Calculated properties

When amorphous Si54Li30Al16 oxide is calculated with r2SCAN+rVV10 (remark: a learned potential made the glass; this method failed its lab check; its conductivities tend to be low), the Allen–Feldman thermal conductivity κAF at T = 100 K is 0.477 W m-1 K-1, the Allen–Feldman thermal conductivity κAF at T = 150 K is 0.685 W m-1 K-1, the Allen–Feldman thermal conductivity κAF at T = 200 K is 0.832 W m-1 K-1, the Allen–Feldman thermal conductivity κAF at T = 250 K is 0.938 W m-1 K-1, the Allen–Feldman thermal conductivity κAF at T = 400 K is 1.12 W m-1 K-1 and the Allen–Feldman thermal conductivity κAF at T = 500 K is 1.18 W m-1 K-1. When Ba₂GeP₂ (P2₁/c) (600 K) is calculated with r2SCAN+rVV10, the a-axis lattice thermal conductivity of a single 100 nm grain is 0.86 W m-1 K-1, the b-axis lattice thermal conductivity of a single 100 nm grain is 0.96 W m-1 K-1 and the κL ∥ c (within one 100 nm grain) is 0.99 W m-1 K-1. We ran r2SCAN on V₆GaAl₂ (P1̄) and found that its mean Bader effective charge QB of V is 0.21 e, its mean Bader effective charge QB of Ga is -0.94 e and its mean Bader effective charge QB of Al is -0.15 e. When Te on I's site in ReI3 (P21/m) (site 4f at 0.15 0.59 0.98) is calculated with r2SCAN+rVV10 with HSE06 band edges, the ZPL energy for hole capture by the -1 charge state is 1.01 eV, the E_rel (h⁺ capture at q = -1) is 0.08 eV, the vertical emission energy for radiative hole capture by the -1 state is 0.93 eV and the full width at half maximum of the emission band at 300 K for hole capture at charge -1 is 0.15 eV. We ran r2SCAN on Sr2NiPdP2 (P-6m2) and found that its B is 79.8 GPa. When electrons in the conduction band of BaB₂Se₆ (Cmce) is calculated with HSE06 + SOC, the S at carrier concentration 1e+18 cm⁻³ and T = 300 K is -613 μV K⁻¹, the S at carrier concentration 1e+19 cm⁻³ and T = 300 K is -415 μV K⁻¹, the S at carrier concentration 1e+20 cm⁻³ and T = 300 K is -223 μV K⁻¹ and the S at carrier concentration 1e+21 cm⁻³ and T = 300 K is -68 μV K⁻¹. We ran r2SCAN+rVV10 on CdZnTe2 (Cm) (at 300 K) and found that its median free path of the heat carriers is 120 nm, its median heat-carrier speed is 1.7 km s⁻¹ and its median lifetime of heat-carrying phonons is 66 ps. We ran r2SCAN on UNi₄In (F4̄3m) and found that its Fermi-level density of states g(EF) in the presence of SOC is 1.13 per eV per atom.